formula & symmetry & theory & result \\
\hline
LiGd2RuO6 & P21/c & Boltzmann equation in r2SCAN & off-diagonal fraction κ_OD/κ_L at 300 K (BTE, r2SCAN) 10.11 %; mode-averaged phonon linewidth normalized by frequency at 300 K with the r2SCAN meta-GGA 3.1 % \\
Bi2AsS2 & No. 12 & Boltzmann equation in r2SCAN+rVV10 & off-diagonal fraction κ_OD/κ_L at 300 K (BTE, r2SCAN) 5.60 %; max-to-min anisotropy ratio of the phonon thermal conductivity at 300 K from r²SCAN BTE calculations 2.96; lattice contribution to the thermal conductivity along the least conducting axis at 300 K, calculated by solving the BTE with the r²SCAN functional 1.18 W/m·K; r2SCAN Boltzmann-equation mean phonon linewidth relative to frequency at 300 K 3.15 %; orientation-averaged phonon thermal conductivity at 300 K from r²SCAN Boltzmann transport calculations 2.01 W/m·K \\
LaSiBO5 & No. 144 & Boltzmann equation in r2SCAN & off-diagonal fraction κ_OD/κ_L at 300 K (BTE, r2SCAN) 9.87 %; max-to-min anisotropy ratio of the phonon thermal conductivity at 300 K from r²SCAN BTE calculations 1.72; lattice thermal conductivity along the least conductive direction at 300 K (r2SCAN) 3.07 W/m·K; r2SCAN Boltzmann-equation mean phonon linewidth relative to frequency at 300 K 1.63 %; orientation-averaged phonon thermal conductivity at 300 K from r²SCAN Boltzmann transport calculations 3.82 W/m·K \\
RbVO3 & Pbcm & Boltzmann equation in r2SCAN+rVV10 & off-diagonal fraction κ_OD/κ_L at 300 K (BTE, r2SCAN) 19.97 %; max-to-min anisotropy ratio of the phonon thermal conductivity at 300 K from r²SCAN BTE calculations 2.65; lattice contribution to the thermal conductivity along the least conducting axis at 300 K, calculated by solving the BTE with the r²SCAN functional 0.77 W/m·K; r2SCAN Boltzmann-equation mean phonon linewidth relative to frequency at 300 K 5.39 %; average lattice thermal conductivity at 300 K (r2SCAN+rVV10) 1.35 W/m·K \\
NbCu3Te3S & No. 160 & Boltzmann equation in r2SCAN & off-diagonal fraction κ_OD/κ_L at 300 K (BTE, r2SCAN) 0.79 %; max-to-min anisotropy ratio of the phonon thermal conductivity at 300 K from r²SCAN BTE calculations 1.00; lattice contribution to the thermal conductivity along the least conducting axis at 300 K, calculated by solving the BTE with the r²SCAN functional 5.48 W/m·K; mode-averaged phonon linewidth normalized by frequency at 300 K with the r2SCAN meta-GGA 1.5 %; average lattice thermal conductivity at 300 K (r2SCAN) 5.5 W/m·K \\
Ba4SiP4 & No. 218 & Boltzmann equation in r2SCAN+rVV10 & off-diagonal fraction κ_OD/κ_L at 300 K (BTE, r2SCAN) 12.76 %; max-to-min anisotropy ratio of the phonon thermal conductivity at 300 K from r²SCAN BTE calculations 1.00; lattice contribution to the thermal conductivity along the least conducting axis at 300 K, calculated by solving the BTE with the r²SCAN functional 2.42 W/m·K; r2SCAN Boltzmann-equation mean phonon linewidth relative to frequency at 300 K 2.52 %; average lattice thermal conductivity at 300 K (r2SCAN+rVV10) 2.42 W/m·K \\
Pt2AgSe3 & No. 164 & Boltzmann equation in r2SCAN+rVV10 & off-diagonal fraction κ_OD/κ_L at 300 K (BTE, r2SCAN) 6.25 %; max-to-min anisotropy ratio of the phonon thermal conductivity at 300 K from r²SCAN BTE calculations 3.22; lattice contribution to the thermal conductivity along the least conducting axis at 300 K, calculated by solving the BTE with the r²SCAN functional 1.03 W/m·K; r2SCAN Boltzmann-equation mean phonon linewidth relative to frequency at 300 K 1.25 %; average lattice thermal conductivity at 300 K (r2SCAN+rVV10) 2.56 W/m·K \\
MoHfN2 & No. 62 & Boltzmann equation in r2SCAN & off-diagonal fraction κ_OD/κ_L at 300 K (BTE, r2SCAN) 1.05 %; r2SCAN Boltzmann-equation mean phonon linewidth relative to frequency at 300 K 0.96 % \\
InZnAsSe & No. 160 & Boltzmann equation in r2SCAN & off-diagonal fraction κ_OD/κ_L at 300 K (BTE, r2SCAN) 0.95 %; max-to-min anisotropy ratio of the phonon thermal conductivity at 300 K from r²SCAN BTE calculations 1.02; lattice contribution to the thermal conductivity along the least conducting axis at 300 K, calculated by solving the BTE with the r²SCAN functional 8.97 W/m·K; r2SCAN Boltzmann-equation mean phonon linewidth relative to frequency at 300 K 1.65 %; average lattice thermal conductivity at 300 K (r2SCAN) 9.04 W/m·K \\
AlMg2CuSe4 & No. 121 & Boltzmann equation in r2SCAN & off-diagonal fraction κ_OD/κ_L at 300 K (BTE, r2SCAN) 2.44 %; max-to-min anisotropy ratio of the phonon thermal conductivity at 300 K from r²SCAN BTE calculations 1.04; lattice contribution to the thermal conductivity along the least conducting axis at 300 K, calculated by solving the BTE with the r²SCAN functional 5.45 W/m·K; r2SCAN Boltzmann-equation mean phonon linewidth relative to frequency at 300 K 1.84 %; average lattice thermal conductivity at 300 K (r2SCAN) 5.51 W/m·K \\
CaSr2Sb2 & No. 72 & Boltzmann equation in r2SCAN+rVV10 & off-diagonal fraction κ_OD/κ_L at 300 K (BTE, r2SCAN) 6.47 %; lattice thermal conductivity anisotropy κ_max/κ_min at 300 K (dispersion-corrected r2SCAN) 1.44; lattice thermal conductivity along the least conductive direction at 300 K (dispersion-corrected r2SCAN) 1.54 W/m·K; mean phonon Γ/ω (r2SCAN+vdW, 300 K) 1.9 %; orientation-averaged phonon thermal conductivity at 300 K from r²SCAN Boltzmann transport calculations 1.86 W/m·K \\
ZnCaTeS & No. 160 & Boltzmann equation in r2SCAN+rVV10 & off-diagonal fraction κ_OD/κ_L at 300 K (BTE, r2SCAN) 2.72 %; max-to-min anisotropy ratio of the phonon thermal conductivity at 300 K from r²SCAN BTE calculations 2.97; lattice contribution to the thermal conductivity along the least conducting axis at 300 K, calculated by solving the BTE with the r²SCAN functional 1.34 W/m·K; r2SCAN Boltzmann-equation mean phonon linewidth relative to frequency at 300 K 2.52 %; orientation-averaged phonon thermal conductivity at 300 K from r²SCAN Boltzmann transport calculations 3.09 W/m·K; orientationally averaged lattice contribution to the thermal conductivity for a crystallite size of 20 nm at 300 K (vdW-corrected r2SCAN) 1.76 W/m·K \\
KNbO2(SeO4)·H2O & P21/c & Boltzmann equation in r2SCAN & off-diagonal fraction κ_OD/κ_L at 300 K (BTE, r2SCAN) 39.00 %; κ_ph anisotropy (most conductive over least conductive direction) at T = 300 K in r2SCAN 1.23; lattice thermal conductivity along the least conductive direction at 300 K (r2SCAN) 1.07 W/m·K; mode-averaged phonon linewidth normalized by frequency at 300 K with the r2SCAN meta-GGA 5.3 %; orientation-averaged phonon thermal conductivity at 300 K from r²SCAN Boltzmann transport calculations 1.23 W/m·K \\